Calculated properties

SnInY (Cmcm) by r2SCAN → Y 4d contribution to N(EF) in states per eV per Y atom 0.82, In 5s contribution to N(EF) in states per eV per In atom 0.050, In 5p contribution to N(EF) in states per eV per In atom 0.41, Sn 5s contribution to N(EF) in states per eV per Sn atom 0.034, Sn 5p contribution to N(EF) in states per eV per Sn atom 0.23
Ag₄IBr₂Cl (I4̄2m) by r²SCAN+rVV10 → calculated smallest direct band-gap energy Eg,dir 1.52 eV, calculated Eg (with SOC) 1.43 eV
Au₂CuBa₂ (C2/m) by r2SCAN → Ba 5d contribution to N(EF) in states per eV per Ba atom 0.79, Cu 3d contribution to N(EF) in states per eV per Cu atom 0.064, Au 5d contribution to N(EF) in states per eV per Au atom 0.044
ZnCaSi (P6₃/mmc) by r2SCAN → transition temperature Tc calculated with μ* set to 0.10 0.00 K, transition temperature Tc calculated with μ* set to 0.16 0.00 K
Y2CrO6 (C2/c) by r2SCAN → main component Vzz of the EFG tensor at Y 7.39 ×10²¹ V/m², Y-site field-gradient asymmetry parameter 0.40, main component Vzz of the EFG tensor at Cr -1.82 ×10²¹ V/m², Cr-site field-gradient asymmetry parameter 0.66, unsigned quadrupole coupling constant (QCC) of Cr 6.60 MHz, highest NQR transition frequency for Cr 3.53 MHz
BiMnO₅P (P2₁/c) by r²SCAN+U → axial strain εa (%) at a volume strain of 1% 0.47, percent change in lattice parameter b per 1% change in volume 0.26, relative change in cell parameter c (%) for a relative volume change of 1% 0.27
Mn₂Na₁₄O₉ (P3̄) by r²SCAN + spin-orbit coupling → spin part of the magnetisation 0.33 T
IrTi (Pm3̄m) by r2SCAN → formation enthalpy -0.84 eV/atom
Mg₂MnP₂O₈ (P2₁/c), temperature: 600 K by r²SCAN+U → phonon thermal conductivity in the a direction inside one 100 nm grain 2.7 W m⁻¹ K⁻¹, lattice thermal conductivity κL of an individual 100 nm crystallite along the b axis 2.2 W m⁻¹ K⁻¹, lattice thermal conductivity along the c axis within a single 100 nm grain 2.6 W m⁻¹ K⁻¹
GaZn₂AgSe₄ (I4̄2m) by r2SCAN (remark: signs depend on the cell's orientation) → Pockels tensor component r41 (electronic part) 2.78 pm/V, Pockels tensor component r63 (electronic part) 2.76 pm/V
La3IrZn3 (C2/m) by r2SCAN → volume-specific absorption cross-section σ_abs/V of a small sphere in H₂O (400–700 nm) 19 μm²/μm³, volume-specific absorption cross-section σ_abs/V of a small sphere in H₂O (700–1350 nm) 5.5 μm²/μm³
Rh₃Te₈ (R3̄) by r²SCAN+rVV10 → formation enthalpy -0.41 eV/atom
CsSnI3 (Pnma) by r²SCAN+rVV10 → E_hull 15 meV/atom, atomization energy per atom 2.78 eV/atom, density ρ 4.61 g/cm³, ΔHf (incl. SOC) -1.038 eV/atom
WTiCaO₆ (P3̄1c) by r2SCAN (remark: has imaginary modes; without LO-TO splitting) → highest Γ-point phonon frequency 804 1/cm
1L-BiOCl/1L-Mo₀.₂₅W₀.₇₅S₂ by r²SCAN+rVV10 with HSE06 band edges → conduction band offset of BiOCl with respect to Mo₀.₂₅W₀.₇₅S₂ -0.763 eV
ordered Cd₀.₂₅Zn₀.₇₅Se(100) surface (P4̄m2), Zn₂Se₂ termination above CdZnSe₂, from the bulk band edges by r²SCAN+rVV10 → conduction band minimum below the vacuum level 4.42 eV
AlInMgF₆(0001) surface (P312), half a layer of In termination above 3 F, from the bulk band edges by r2SCAN → conduction band minimum below the vacuum level 2.03 eV
Sn₂Sc₆P (P6̄2m) by r2SCAN → ε″ (interband, 0.5 eV) 46, ε″ (interband, 0.75 eV) 30, ε″ (interband, 1 eV) 17, ε″ (interband, 1.25 eV) 21, ε″ (interband, 1.5 eV) 20, ε″ (interband, 2 eV) 17
Y3Ru2Ni (P4/mmm), +2% biaxial strain in the (110) plane, other dimensions held by TASK → calculated Eg 0.00 eV
sulvanite NbCu₃Te₄ (P4̄3m), tungsten dopant on a niobium site (WNb), at the chemical potential limit most favorable to the defect by r²SCAN+rVV10 with HSE06 band edges (remark: further charges may be stable) → formation energy at the VBM for charge state +1 -0.44 eV, formation energy at the VBM for charge state 0 0.64 eV, formation energy at the VBM for charge state -1 2.28 eV
Ru₂Si (Fd3̄m) by r2SCAN → formation enthalpy -0.36 eV/atom
In₄Mg₅ (I4/mmm) by r2SCAN → CIELAB lightness L* 95, a* value -1, CIE 1976 b* coordinate 0.00, CIELAB chroma C* 1
SnAu₁₄Ni (Amm2) by r2SCAN → n(Ni 3d) per atom summed over filled states 9.0, band center ε_3d − EF of occupied Ni states -1.04 eV, n(Au 5d) per atom summed over filled states 9.8, band center ε_5d − EF of occupied Au states -4.41 eV, n(Sn 5s) per atom summed over filled states 1.6, band center ε_5s − EF of occupied Sn states -7.84 eV
SnCuSm (P6₃mc) by HSE06 → intrinsic electron or hole concentration at room temperature 3.6e+20 per cm³, intrinsic electron or hole concentration at 600 K 3.8e+20 per cm³, intrinsic electron or hole concentration at 900 K 4.2e+20 per cm³
IrRh₂Y₃ (P4/mmm) by r2SCAN → unscreened plasma frequency 3.82 eV, Fermi-surface rms average of vF 5.52 ×10⁵ m/s, figure of merit ρ0λ 20.8 ×10⁻¹⁶ Ω m², lowest plasma frequency ωp 3.53 eV, largest intraband plasma frequency 4.35 eV, electrical resistivity times electron mean free path (ρ·λ) for transport along the best axis 16.5 ×10⁻¹⁶ Ω m²
CaPtGeSi2 (I4mm), (100) surface, 10.7 Å film by LDA → calculated Eg 0.00 eV
K2InBiI6 (R3) by PBEsol (remark: doubtful) → ε∞ (isotropic average) 6.626, long-wavelength index of refraction (isotropic average) 2.574
NpBaO₃ (Pm3̄m) by HSE06 → high-frequency relative permittivity 4.34, real part of the refractive index 2.08, birefringence 0.000, reflectivity below the band gap 0.123, electronic part of the polarisability (αel) 11.0 Å³ per formula unit
Ga₃O₇As (R3m) by r2SCAN → square root of the per-axis mean-square displacement (MSD) of Ga at 0 K 0.037 Å, square root of the per-axis mean-square displacement (MSD) of As at 0 K 0.034 Å, square root of the per-axis mean-square displacement (MSD) of O at 0 K 0.059 Å
Sn₂Au₂Mg₅ (Cmce) by r2SCAN → density of states at the Fermi energy including spin-orbit interaction 0.30 per eV per atom
Y3MnAlS7 (P63), (12-30) surface, ending in 2 S over S by r2SCAN → E_surf 0.73 J/m^2
Zn₂Y₂Te (R3̄m) by r2SCAN → average interband dielectric loss factor ε″ over the 800–2500 nm band 27